Calculated properties

## hexagonal La$_{2}$RhAs$_{2}$ in P6$_{3}$/mmc
DFT (PBEsol) results
unit cell volume (10 atoms): 242.0 Å³

## hexagonal NbP (niobium phosphide) in P-6m2
PET-MAD-S 1.6 (machine-learned potential) results
unit cell volume: 31.93 Å³
number of formula units Z: 1

## tetragonal K$_{2}$PdBr$_{4}$ (potassium tetrabromopalladate) in I4/mmm
hybrid DFT (HSE06) results
unit cell volume (Z = 2): 496.6 Å³

## δ′-NbN in P63/mmc
DFT (PBE) results
unit cell volume (4 atoms): 43.64 Å³

## tetragonal ZrTiSi in I4/mmm
DFT (PBEsol) results
unit cell volume: 204.7 Å³
number of formula units Z: 4
volume per atom: 17.06 Å³

## trigonal TlAgThBr$_{6}$ in P-31c
r2SCAN+rVV10 results
unit cell volume: 645.7 Å³
number of atoms in the cell: 18

## rhombohedral Ta$_{2}$Nb$_{2}$WC$_{5}$ in R-3m
DFT (PBE) results
unit cell volume (hexagonal axes): 331.7 Å³
number of formula units Z: 3

## monoclinic PtTi$_{2}$Te$_{4}$ in C2/m
r2SCAN+rVV10 results
unit cell volume (84 atoms): 2261 Å³